Simulation summary

| Crystal | Space group | Theory | Result |
|---|---|---|---|
| monoclinic Ba3OSb4 | P21/c, No. 14 | r2SCAN+rVV10 | mean Bader basin volume (Ba) 28.8 Å³; mean Bader basin volume (Sb) 41.2 Å³; mean Bader basin volume (O) 18.3 Å³ |
| K3Na2LiTeO6 | Cc | r2SCAN | mean Bader basin volume (K) 19.2 Å³; mean Bader basin volume (Na) 8.3 Å³; mean Bader basin volume (Li) 2.9 Å³; mean Bader basin volume (Te) 8.9 Å³; mean Bader basin volume (O) 16.6 Å³ |